Calculated properties

Formula & Symmetry & Method & Result \\
\hline
BaCoRhAs2 & I-4m2 & r²SCAN & energy above the ground-state hull 4 meV/atom; cohesive energy Ec 4.37 eV per atom; D(EF) 0.51 per eV per atom; bare linear specific-heat coefficient γb 6.05 mJ/(mol K²); mass density 7.11 g cm⁻³ \\
LaBiSb & Cmce & r²SCAN+rVV10 & energy above the ground-state hull 27 meV/atom; cohesive energy Ec 4.18 eV per atom; D(EF) 0.26 per eV per atom; bare linear specific-heat coefficient γb 1.83 mJ/(mol K²); mass density 8.14 g cm⁻³; ΔHf (incl. SOC) -0.988 eV per atom \\
Ti2VW & F-43m & r²SCAN & energy above the ground-state hull 75 meV/atom; cohesive energy Ec 5.47 eV per atom; D(EF) 1.20 per eV per atom; bare linear specific-heat coefficient γb 11.36 mJ/(mol K²); mass density 8.72 g cm⁻³; ΔHf (incl. SOC) 0.041 eV per atom \\
CaScAgAu & F-43m & r²SCAN & energy above the ground-state hull 95 meV/atom; cohesive energy Ec 3.59 eV per atom; D(EF) 0.71 per eV per atom; bare linear specific-heat coefficient γb 6.68 mJ/(mol K²); mass density 7.56 g cm⁻³; ΔHf (incl. SOC) -0.511 eV per atom \\